First-principles data

formula; space group; system; method; remark; result
GaAl(BO3)2; R-3; (10-11) surface, ending in half a plane of Ga over O; r2SCAN; -; perpendicular relaxation of the outermost gallium atoms away from the slab's central plane 0.00 Å
orthorhombic CaLuScO₄; Pnma, no. 62; -; PBE0; -; ΔHf -3.51 eV/atom
rhombohedral AlGaN₂; R3m, no. 160; +0.8% equibiaxial strain in (0001); PET-OMAD-S+D3(BJ) (machine-learned potential); -; "strain energy Es 1.921 meV per atom; mean biaxial stress (tension positive) 3.516 GPa"
perovskite SrIrO₃; -; -; r2SCAN; -; "phonon band center 296 1/cm; Debye characteristic temperature from the first moment of the phonon spectrum 567 K; maximum phonon gap 75 1/cm; vibrational zero-point energy 55.0 meV per atom; constant-volume specific heat capacity at 298 K 0.312 J/g·K"
rhombohedral K₃AuS₂; R3̄c, no. 167; -; r2SCAN+rVV10 shifted to the HSE06 gap; -; "zero-frequency electronic refractive index 1.91; optical permittivity ε_opt 3.66; index of refraction n for 589 nm light 1.99; long-wavelength birefringence 0.311; birefringence value (Δn) at λ = 589 nm 0.366; Abbe's number 16"
(112̄0) rhombohedral In₅P₄As surface; R3̄m, no. 166; 3.9 Å thick film; HSE06; doubtful; calculated minimum direct energy gap 0.339 eV
monoclinic AgMoO₂(PO₄); P2₁/c, no. 14; -; r2SCAN; -; "per-atom electron population of the occupied Ag(4d) states 9.9; barycentre of the filled part of the Ag 4d band referenced to the valence band edge Ev -1.09 eV; per-atom electron population of the occupied Mo(4d) states 3.4; barycentre of the filled part of the Mo 4d band referenced to the valence band edge Ev -4.89 eV; per-atom electron population of the occupied P(3p) states 1.0; barycentre of the filled part of the P 3p band referenced to the valence band edge Ev -5.84 eV"
MnNi6Zn; P4/mmm; -; r2SCAN; -; "Ni–Zn nearest-neighbor distance 2.49 Å; Mn–Ni nearest-neighbor distance 2.50 Å; nearest-neighbour spacing d(Ni–Ni) 2.50 Å"
monoclinic CoAuTe₄; C2/m, no. 12; -; r2SCAN+rVV10; -; density of electronic states at εF 0.35 per eV per atom
tetragonal MnIrPtGa; I4̄m2, no. 119; -; r2SCAN; -; "reflectance trough wavelength 740 nm; dip reflectivity R_dip 53 %"
Ba(N3)Br; P21/m; -; r2SCAN; -; "E_hull 30 meV per atom; cohesive energy per atom 4.49 eV/atom; mass density 4.15 g cm⁻³"
trigonal CdHgBe₂Te₄; P3m1, no. 156; -; PET-OMat-S (machine-learned potential); -; lowest ω_opt(Γ) (< 0 if imaginary) 19.77 1/cm
monoclinic Mg₁₂Ag₂Ga₅; C2/m, no. 12; -; r2SCAN; -; "silver 4d density of states at the Fermi energy per eV per silver atom 0.042; gallium 4s density of states at the Fermi energy per eV per gallium atom 0.082; gallium 4p density of states at the Fermi energy per eV per gallium atom 0.46"
monoclinic MgCd₂Te₃; C2, no. 5; shear strain of +4.5% between the [100] and [010] directions; HSE06; -; calculated bandgap 1.48 eV
LaCu₂/SiGe(110); -; -; r2SCAN with HSE06 band edges; this method failed its lab check; "φBn 0.66 eV; φBp 0.37 eV"
tetragonal Cs₂SnCl₃Br; I4mm, no. 107; -; MACE-MPA-0 (machine-learned potential); -; V/N 40.9 A^3/atom
monoclinic K₂SmYO₄; P2/m, no. 10; -; r2SCAN; -; ΔHf -2.96 eV/atom
tetragonal La₂Ag₄Ga₃Sn; P4̄m2, no. 115; -; r2SCAN; -; tin 5p density of states at the Fermi energy per eV per tin atom 0.33
film of hexagonal TiB₂(0001) on orthorhombic SrCO₃(001); -; -; r2SCAN+rVV10 with HSE06 band edges; this method failed a lab check: a barrier's change between two metals on one substrate; "φBn 1.09 eV; φBp 5.31 eV"
tetragonal Mg₄RhAg; P4/mmm, no. 123; -; HSE12s; -; near-Fermi-level density of states (DOS, window half-width ≈ 0.2 eV) 0.236 states/eV per atom
orthorhombic KBa₂PaSe₅; Immm, no. 71; -; r2SCAN+rVV10; -; "Pa–Se nearest-neighbor distance 2.69 Å; Ba–Se nearest-neighbor distance 3.19 Å; K–Se nearest-neighbor distance 3.90 Å"
K5PuO6; C2/m; -; r2SCAN; -; "effective density of states in the valence band at 300 K 7.1e+20 per cm³; E(VB) − E(VB−1) in the spin channel of the valence-band maximum 0.00 eV; energy separation between the spin-up and spin-down valence-band maxima 0.06 eV"
cubic MgNbIrZn; F4̄3m, no. 216; -; r2SCAN; -; ΔHf -0.40 eV/atom
tetragonal W₂Ru₅AlB₂; P4/mbm, no. 127; -; r2SCAN; -; "principal component of the electric field gradient at the tungsten site -19.9 ×10²¹ V/m²; η of the EFG at W 0.80; principal component of the electric field gradient at the aluminum site 0.24 ×10²¹ V/m²; η of the EFG at Al 0.00; absolute value of the nuclear quadrupole coupling constant of aluminum 0.850 MHz; highest zero-field quadrupole resonance frequency of the Al nuclei 0.255 MHz"
AlTa3(PO4)6; R3; -; r2SCAN; -; "Kurtz–Perry effective second-harmonic generation coefficient dKP 0.91 pm/V; largest nonlinear optical coefficient d with fundamental and second harmonic polarised in the same direction 1.25 pm/V; Miller's delta 0.115 pm/V"
WMoSe4; Cmm2; -; r2SCAN+SOC; The undoped crystal's own electrons and holes change the coefficient by 10 μV/K or more up to 10¹⁸ per cm³ at 900 K, and the second set's often at heavier doping and lower temperature too. Those values hang on the gap, and on giving electrons and holes the same relaxation time. r2SCAN usually makes a gap too narrow. HSE06 gives these bands a gap of 1.43 eV; "Seebeck coefficient Sa of the undoped material at 600 K -33 uV/K; Seebeck coefficient Sa of the undoped material at 900 K 2 uV/K; intrinsic b-axis thermopower at 600 K -234 uV/K; intrinsic b-axis thermopower at 900 K -174 uV/K; Seebeck coefficient along c at zero doping and T = 600 K -115 uV/K; Seebeck coefficient along c at zero doping and T = 900 K -54 uV/K"
tetragonal SrCu₂As₂; P4/nmm, no. 129; -; r2SCAN; -; maximum ρλ over the transport axes 52.6 ×10⁻¹⁶ Ω m²
orthorhombic Ag₂BiO₃; Pnn2, no. 34; substitutional F on the O site, equilibrated with the material's decomposition phases, lattice site 4c (0.11, 0.71, 0.51); r2SCAN with HSE06 band edges; further charges may be stable; "formation energy at the VBM for charge state +1 -0.10 eV; formation energy at the VBM for charge state -1 1.40 eV"
monoclinic C₄H₉N₇; P2₁/m, no. 11; -; r2SCAN+rVV10; -; "E_hull 237 meV per atom; cohesive energy per atom 4.28 eV/atom; mass density 1.48 g cm⁻³"
triclinic C₂₄H₄₆Cl₂P₂Pt; P1̄, no. 2; -; r2SCAN+rVV10; -; "E_hull 54 meV per atom; cohesive energy per atom 4.31 eV/atom; mass density 1.77 g cm⁻³; formation energy with SOC -0.199 eV/atom"
CuNb(PO4)2; P21/m; at 600 K; r2SCAN; -; "phonon frequency below which 50% of the heat is carried 52 1/cm; phonon frequency below which 90% of the heat is carried 235 1/cm"
orthorhombic YMoN₃; Ama2, no. 40; -; r2SCAN; -; "Mo–N nearest-neighbor distance 1.78 Å; Y–N nearest-neighbor distance 2.32 Å"